First-principles data

At the r²SCAN+SOC level, orthorhombic FrAgF4 (Immm) shows a r²SCAN bandgap including SOC of 2.09 eV.
According to r2SCAN, tetragonal SrMg2V2O8 (I41cd) has a largest longitudinal piezoelectric stress constant of 0.61 C m⁻², a maximum longitudinal piezoelectric strain constant of 4.1 pC/N, a max. piezo charge constant d (shear mode) of 4.5 pC/N, a magnitude of the hydrostatic piezoelectric coefficient dh of 4.4 pC/N, a maximum longitudinal piezoelectric voltage coefficient of 34.1 mV m/N and a maximum k_t² of 2.1 %.
At the r²SCAN+U level, tetragonal BiNiRhO6 (P42nm) shows an elastic constant C11 of 200 GPa, an elastic constant C12 of 153 GPa, an elastic constant C13 of 132 GPa, an elastic constant C33 of 369 GPa, an elastic constant C44 of 81.7 GPa and an elastic constant C66 of 157 GPa.
At the r2SCAN level, cubic Fr2NaCaF6 (Fm-3m) shows a N(EF) with SOC of 1.06 per eV per atom.